DFT results

Compound  Space group  Functional  Remark  Result
B1 vanadium carbide  -  LDA  -  volume of the unit cell (Z = 4) 68.87 Å³
CsNO3  R-3c  r2SCAN+rVV10  -  cell volume V (hexagonal axes, Z = 6) 673.2 Å³
β-iron monoboride  -  PBEsol  -  unit cell volume (8 atoms) 62.48 Å³
monoclinic SeCl4 (selenium tetrachloride)  C2/c  LAK  -  volume of the unit cell 2167 Å³; number of formula units Z 16
tetragonal CoNi4Al5  P4/m  EAM (force field)  -  conventional cell volume (10 atoms) 114.3 Å³; volume per atom 11.43 Å³
TaNi2Ga  Fm-3m  HSE06  -  unit cell volume 208.0 Å³; number of formula units Z 4
hexagonal KPbGeO3F  P-6m2  SevenNet-l3i5 (machine-learned potential)  -  unit cell volume 141.4 Å³; number of formula units Z 1
hexagonal YTaN2  P63/mmc  AM05  -  volume of the unit cell 94.52 Å³; number of atoms in the cell 8
B2 YZn  Pm-3m  CHGNet 0.3.0 (machine-learned potential)  -  conventional cell volume 46.17 Å³; number of formula units Z 1
trigonal Na2HfBr6  P-31m  r2SCAN+rVV10  -  conventional cell volume (9 atoms) 272.2 Å³
monoclinic Mg2Hf2AsP3  Pm  r²SCAN  -  unit cell volume 153.4 Å³; number of formula units Z 1
monoclinic In2S2Te  Cc  r²SCAN  -  volume of the conventional unit cell (20 atoms) 623.2 Å³
trigonal kalsilite (KAlSiO4)  -  PBEsol  -  cell volume V 202.8 Å³; number of formula units Z 2
monoclinic ordered Sr0.75Ca1.25As  C2  PBEsol  -  conventional cell volume (24 atoms) 680.4 Å³
InBiS3  Cmc21  optB88-vdW  -  volume of the conventional unit cell (20 atoms) 512.3 Å³
hexagonal CaY3Si8  P6/mmm  PBEsol  -  unit cell volume (Z = 1) 226.0 Å³
orthorhombic Sc3InSe6  Pna21  r2SCAN+rVV10  -  conventional cell volume 1009 Å³; number of formula units Z 4
cubic Sc3Zn  Pm-3m  PBEsol  -  unit cell volume (Z = 1) 81.51 Å³; volume per atom 20.38 Å³
rhombohedral Lu2OSeF2  R-3m  SevenNet-l3i5 (machine-learned potential)  -  cell volume V (hexagonal axes) 534.2 Å³; number of atoms in the cell 36; volume per atom 14.84 Å³
monoclinic Mg2ZnAl  Cm  r²SCAN  -  conventional cell volume 148.2 Å³; number of atoms in the cell 8
rhombohedral Ba3Sr2In2Se6  R-3m  r²SCAN  -  unit cell volume (hexagonal axes) 1287 Å³; number of formula units Z 3
NiGaSn2O6  R3  PBEsol  -  volume of the unit cell (hexagonal axes) 340.9 Å³; number of formula units Z 3
orthorhombic VSe (vanadium monoselenide)  Cmcm  PBEsol  -  volume of the conventional unit cell 134.3 Å³; number of formula units Z 4
FeNi3  P4/mmm  PBEsol  not the ground state  unit-cell volume 42.35 Å³; number of atoms in the cell 4
trigonal InGa4AlN6  P3m1  PET-OMAD-S (machine-learned potential)  -  cell volume 142.6 Å³; number of atoms in the cell 12; volume per atom 11.89 Å³
PdBr2  C2/c  LDA  -  volume of the unit cell 290.9 Å³; number of atoms in the cell 12
hexagonal LaPd3Bi3  P63/m  r2SCAN+rVV10  -  unit cell volume (14 atoms) 340.6 Å³; volume per atom 24.33 Å³
Sc4InAl  Amm2  PBEsol  -  cell volume 258.1 Å³; number of formula units Z 2; volume per atom 21.51 Å³
orthorhombic PbHg2SSe2  Cmc21  PBEsol  -  cell volume V 731.3 Å³; number of formula units Z 4
hexagonal Al3Ir  P63/mmc  r²SCAN  -  cell volume V (Z = 2) 114.2 Å³
tetragonal Cs4TlPu3O12  I4/mmm  r2SCAN+U  -  volume of the unit cell 728.0 Å³; number of formula units Z 2
LuFCl2  C2/c  MS0  -  volume of the unit cell 310.5 Å³; number of atoms in the cell 16